compound  symmetry  case  method  remark  result
monoclinic O3RbTa  -  oxygen self-interstitial  r2SCAN with HSE06 band edges  -  E_ZPL (hole capture, initial charge -2) 2.66 eV
MoS2Se2W  P-6m2  fluorine substituting for sulfur  r2SCAN+rVV10 with HSE06 band edges  -  0–0 transition energy for electron capture starting from charge state +1 0.80 eV; reorganization energy for electron capture by the q = +1 defect 0.43 eV; average phonon energy ⟨ħω⟩ for electron trapping at a defect of charge +1 18 meV; HR factor S, lower limit (e⁻ capture, charge state +1) 23.8; classical electron capture barrier ΔE_b (initial charge +1) 0.08 eV; peak photon energy emitted if electron capture by the +1 charge state is radiative 0.37 eV
MgGeN2  Cm  Mg vacancy, site 2a at 0.25 0 0.75  r2SCAN with HSE06 band edges  further charges may be stable  0–0 transition energy for electron capture starting from charge state -1 0.94 eV; reorganization energy for electron capture by the q = -1 defect 0.58 eV; average phonon energy ⟨ħω⟩ for electron trapping at a defect of charge -1 67 meV; HR factor S, lower limit (e⁻ capture, charge state -1) 8.6; classical electron capture barrier ΔE_b (initial charge -1) 0.05 eV
HfI4  C2/c  niobium substituting for hafnium  r2SCAN+rVV10 with HSE06 band edges  further charges may be stable  0–0 transition energy for electron capture starting from charge state +1 1.91 eV; reorganization energy for electron capture by the q = +1 defect 0.19 eV; average phonon energy ⟨ħω⟩ for electron trapping at a defect of charge +1 19 meV; HR factor S, lower limit (e⁻ capture, charge state +1) 10.3; classical electron capture barrier ΔE_b (initial charge +1) 3.83 eV; peak photon energy emitted if electron capture by the +1 charge state is radiative 1.71 eV
α-F2HK  I4/mcm  hydrogen vacancy  r2SCAN with HSE06 band edges  -  0–0 transition energy for electron capture starting from charge state 0 5.72 eV; reorganization energy for electron capture by the q = 0 defect 2.77 eV; average phonon energy ⟨ħω⟩ for electron trapping at a defect of charge 0 62 meV; HR factor S, lower limit (e⁻ capture, charge state 0) 44.6; classical electron capture barrier ΔE_b (initial charge 0) 0.79 eV; peak photon energy emitted if electron capture by the 0 charge state is radiative 2.95 eV
BaZnGaF7  P21/c  F vacancy, site 4e at 0.02 0.52 0.73  r2SCAN with HSE06 band edges  further charges may be stable  E_ZPL (hole capture, initial charge -1) 4.91 eV; Franck–Condon relaxation energy on hole trapping by the -1 charge state 2.23 eV; mean phonon energy ħω for hole capture at q = -1 38 meV; S (Huang–Rhys, lower bound) for h⁺ capture at q = -1 57.9; classical barrier ΔE_b for non-radiative hole capture in the -1 charge state 0.81 eV; free-to-bound emission peak (radiative hole capture, initial q = -1) 2.68 eV
LaO12Y7  C2/c  magnesium substituting for lanthanum  r2SCAN with HSE06 band edges  -  0–0 transition energy for electron capture starting from charge state 0 4.48 eV; reorganization energy for electron capture by the q = 0 defect 1.16 eV; average phonon energy ⟨ħω⟩ for electron trapping at a defect of charge 0 48 meV; HR factor S, lower limit (e⁻ capture, charge state 0) 24.2; classical electron capture barrier ΔE_b (initial charge 0) 2.37 eV; peak photon energy emitted if electron capture by the 0 charge state is radiative 3.32 eV
N3WY  P2_1/m  yttrium antisite on the tungsten site  r2SCAN with HSE06 band edges  further charges may be stable  E_ZPL (hole capture, initial charge -3) 1.24 eV; Franck–Condon relaxation energy on hole trapping by the -3 charge state 0.41 eV; mean phonon energy ħω for hole capture at q = -3 36 meV; S (Huang–Rhys, lower bound) for h⁺ capture at q = -3 11.4; classical barrier ΔE_b for non-radiative hole capture in the -3 charge state 0.41 eV; free-to-bound emission peak (radiative hole capture, initial q = -3) 0.83 eV
As26Ga27N  P1  nitrogen antisite on the gallium site, site 1a at 0.26 0.52 0.93  r2SCAN with HSE06 band edges  further charges may be stable  0–0 transition energy for electron capture starting from charge state +1 0.86 eV; reorganization energy for electron capture by the q = +1 defect 0.12 eV; average phonon energy ⟨ħω⟩ for electron trapping at a defect of charge +1 26 meV; HR factor S, lower limit (e⁻ capture, charge state +1) 4.7; classical electron capture barrier ΔE_b (initial charge +1) 1.14 eV; peak photon energy emitted if electron capture by the +1 charge state is radiative 0.74 eV
AuKS5  Ibam  gold vacancy  r2SCAN with HSE06 band edges  From another starting structure this defect rearranged the whole cell, so a lower form exists, its energies are upper limits, and its levels may be wrong  0–0 transition energy for electron capture starting from charge state 0 1.48 eV; reorganization energy for electron capture by the q = 0 defect 0.72 eV; average phonon energy ⟨ħω⟩ for electron trapping at a defect of charge 0 17 meV; HR factor S, lower limit (e⁻ capture, charge state 0) 43.0; classical electron capture barrier ΔE_b (initial charge 0) 0.20 eV; peak photon energy emitted if electron capture by the 0 charge state is radiative 0.76 eV
GaNbO4  C2/m  gadolinium substituting for niobium  r2SCAN with HSE06 band edges  -  0–0 transition energy for electron capture starting from charge state -1 2.50 eV; reorganization energy for electron capture by the q = -1 defect 1.07 eV; average phonon energy ⟨ħω⟩ for electron trapping at a defect of charge -1 56 meV; HR factor S, lower limit (e⁻ capture, charge state -1) 19.3; classical electron capture barrier ΔE_b (initial charge -1) 0.48 eV; peak photon energy emitted if electron capture by the -1 charge state is radiative 1.43 eV
tungstenite (S2W)  P6_3/mmc  sulfur vacancy  r2SCAN+rVV10 with HSE06 band edges  -  E_ZPL (hole capture, initial charge -1) 1.23 eV; Franck–Condon relaxation energy on hole trapping by the -1 charge state 0.11 eV; mean phonon energy ħω for hole capture at q = -1 23 meV; free-to-bound emission peak (radiative hole capture, initial q = -1) 1.13 eV